* CsCl-type ZnZr: PET-MAD, by thermodynamic integration T_m (universal MLIP) 1524 K, uMLIP-predicted latent heat of melting 42.8 kJ/mol, solid-to-liquid volume change predicted by a foundation-model potential 4.3 % [observed: melting point 1050 °C (incongruent)]